Simulation summary

compound & symmetry & system & functional & remark & result & experimental value \\
\hline
NiSi (nickel monosilicide) & Pmmn, #59 & - & HSE06 hybrid DFT & - & lowest ω$_{opt}$(Γ) (< 0 if imaginary) 159.8 cm^-1 & - \\
Ti$_3$TaGa$_2$C$_2$ & P3m1, #156 & - & r2SCAN+D3(BJ)-ATM+SOC & - & density of states N(E) averaged over approximately E$_F$ ± 0.2 eV 0.347 states/eV per atom & - \\
Ta$_2$MnFeIr$_2$Zn$_2$ & P-4m2, #115 & - & r2SCAN meta-GGA & - & 5d-projected local density of states at the Fermi level per eV per tantalum atom 0.41; 3d-projected local density of states at the Fermi level per eV per manganese atom 0.58; 3d-projected local density of states at the Fermi level per eV per iron atom 1.48; 5d-projected local density of states at the Fermi level per eV per iridium atom 0.31; 3d-projected local density of states at the Fermi level per eV per zinc atom 0.013 & - \\
CuInO(PO$_4$) & Pnma, #62 & - & r2SCAN meta-GGA & - & mean Bader atomic volume of copper 10.2 Å3; mean Bader atomic volume of indium 11.8 Å3; mean Bader atomic volume of phosphorus 2.8 Å3; mean Bader atomic volume of oxygen 14.0 Å3 & - \\
C6Al2Cl10N2S4 & P-1 & -2% uniaxial strain along [001] & r2SCAN+D3(BJ) & - & E$_{strained}$ − E$_{unstrained}$ 0.142 meV atom⁻¹; tension-positive uniaxial stress -0.107 GPa & - \\
Ca$_2$YPd$_3$ & Cmmm, #65 & - & r2SCAN meta-GGA & - & ρ × λ (worst axis) 16.0 ×10⁻¹⁶ Ω m² & - \\
CdI2-type silicon disulfide & P-3m1, #164 & - & r2SCAN+rVV10 & - & E$_{hull}$ 98 meV atom⁻¹; cohesive energy E$_c$ 4.31 eV per atom; volumetric mass density 2.79 g/cm³ & SiS2 (Ibam): cohesive energy = 4.21 eV per atom (heats of formation), density = 2020 kg/m³ (298 K) \\
Tc$_2$P$_3$ & C2/m, #12 & - & r2SCAN meta-GGA & - & shear modulus μ 141 GPa; Young's modulus E 342 GPa; transverse contraction ratio 0.21; volumetric mass density 6.69 g/cm³; inverse volume compressibility 193 GPa; universal anisotropic index 0.32 & - \\
ordered Mg$_{0.2}$Zn$_{0.8}$Se & P3m1, #156 & - & HSE06 hybrid DFT & - & V/N 23.8 Å3/atom & - \\
MgIn$_4$Ga & C2/m, #12 & - & r2SCAN meta-GGA & - & real part of the dielectric function at 633 nm -43; imaginary part of the dielectric constant at a wavelength of 633 nm 17 & - \\
Cs$_8$ZrMo$_6$O$_{24}$ & C2/m, #12 & - & r2SCAN meta-GGA & - & conduction-band effective mass 13.00 m_0 & - \\
Ca3SbP & R3c & - & r2SCAN+rVV10 & - & shortest Ca–P bond length 2.77 angstrom; shortest Ca–Sb bond length 3.14 angstrom & - \\
GdBi$_{23}$TeSe$_{29}$S$_6$ & Cm, #8 & - & r2SCAN+rVV10 & - & V/N 29.9 Å3/atom & - \\
FeGa$_6$Si$_2$ & P-62m, #189 & - & r2SCAN meta-GGA & - & volumetric mass density 6.17 g/cm³; ΔE vs. competing phases 267 meV atom⁻¹; cohesive energy E$_c$ 3.28 eV per atom; total DOS at the Fermi energy 0.25 per eV per atom & - \\
Sc$_2$NiGa & Fm-3m, #225 & - & r2SCAN meta-GGA & - & average Bader charge of Sc 1.47 e; average Bader charge of Ni -1.43 e; average Bader charge of Ga -1.52 e & - \\
AuIn$_2$ & C2/m, #12 & - & r2SCAN meta-GGA & - & average Bader charge of Au -0.97 e; average Bader charge of In 0.48 e & - \\
InP (indium(III) phosphide) & - & Mg-for-In substitution neighboring a Sn-for-In substitution (MgIn–SnIn) & HSE06 hybrid DFT & - & complex binding energy for (Mg$_\text{In}$–Sn$_\text{In}$)$^{×}$ formed from Mg$_\text{In}$′ + Sn$_\text{In}^{•}$ (positive = bound) 0.30 eV & - \\
BaCaAu$_2$Ag$_2$ & P-3m1, #164 & - & GGA-PBEsol & - & polycrystalline Poisson's ratio ν (Hill average) 0.336; speed of sound (longitudinal, polycrystalline) 3.058 km s⁻¹; speed of sound (shear waves, polycrystal) 1.520 km s⁻¹; Debye temperature from elastic constants 174.4 K & - \\
cubic LiBr(100) covered by tetragonal MnIr(112), lattice match 3 & - & - & r2SCAN+rVV10 & this method failed a lab check: work of separation & work of separation per unit area 0.736 J/m2 & - \\
K$_3$Y$_3$MnS$_8$ & R-3m, #166 & - & HSE06 hybrid DFT & - & theoretical minimum direct energy gap 1.36 eV & - \\
InAlPAs & P3m1, #156 & - & GGA-PBEsol & without LO-TO splitting & highest-frequency Γ mode without LO–TO splitting 407 cm^-1 & - \\
Y$_4$CO$_3$ & P2/c, #13 & - & r2SCAN meta-GGA & - & free-carrier plasma frequency 4.81 eV; Fermi velocity v$_F$ (rms) 7.06 ×10⁵ m/s; ρ·λ 15.8 ×10⁻¹⁶ Ω m²; lowest free-carrier plasma energy 4.25 eV; largest principal plasma frequency 5.23 eV; ρλ product along the best axis 13.9 ×10⁻¹⁶ Ω m² & - \\
SrScAg$_2$ & P4/mmm, #123 & - & GGA-PBEsol & without LO-TO splitting & highest-frequency Γ mode without LO–TO splitting 176 cm^-1 & - \\
FrWCl$_7$ & P2$_1$2$_1$2$_1$, #19 & - & r2SCAN meta-GGA & - & ΔH$_f$ -1.22 eV per atom & - \\
Cs$_2$Tl$_3$F$_5$ & C2/m, #12 & - & HSE06 hybrid DFT & - & theoretical minimum direct energy gap 3.52 eV; bandgap calculated with spin–orbit coupling (SOC) 3.37 eV; theoretical smallest direct gap including spin–orbit coupling (SOC) 3.37 eV & - \\
ScSi contact on AlN(0001) & - & - & r2SCAN meta-GGA & - & areal energy density of the interface 1.92 J/m2 & - \\
SbIn$_3$Se$_6$ & P2$_1$/m, #11 & - & HSEsol & - & theoretical energy band gap 1.62 eV & - \\
P2/c GdTaO4(001) on R3m MoS2(0001) & - & - & r2SCAN+rVV10 with HSE06 band edges & 4f levels left out & valence band discontinuity ΔE$_v$ (positive if higher in GdTaO$_4$) -2.65 eV; conduction band discontinuity ΔE$_c$ (positive if higher in GdTaO$_4$) 1.54 eV & - \\
La$_4$PtSe$_3$ & Cmmm, #65 & - & r2SCAN+rVV10 & - & bandgap calculated with spin–orbit coupling (SOC) 0.00 eV & - \\
Yb2AgRu3Si4 & C222 & - & optB88-vdW & doubtful: it includes the strain energy of another functional's geometry & E$_{mix}$ (ref. YbRu$_2$Si$_2$ and YbAg$_2$Si$_2$, both I4/mmm) 28.70 meV atom⁻¹ & - \\
Sr$_2$ZnO$_3$ & Pnma, #62 & - & r2SCAN meta-GGA & - & density of states effective mass for electrons 0.35 m_0; effective density of states at the conduction band edge at 300 K 5.1e+18 cm⁻³; energy offset of the second conduction band from the first 0.78 eV; effective mass (holes) 3.2 m_0; hole DOS effective mass 4.6 m_0; VB effective density of states at 300 K 2.5e+20 cm⁻³ & - \\
Cs$_4$BaSr$_3$As$_4$O$_{12}$ & P1, #1 & - & Boltzmann equation in the hybrid HSE06 & - & proportion of lattice thermal conductivity due to interband phonon tunnelling at 300 K (Boltzmann transport, HSE06) 50.46 %; κ$_L$ anisotropy (max/min) at 300 K from the HSE06 phonon BTE 2.49; lowest directional lattice thermal conductivity at 300 K from the Boltzmann transport equation with HSE06 0.27 W/mK; HSE06-BTE average phonon linewidth normalized by frequency at 300 K 7.54 %; HSE06 lattice thermal conductivity κ$_{lat}$ at 300 K, averaged over x, y and z 0.46 W/mK & - \\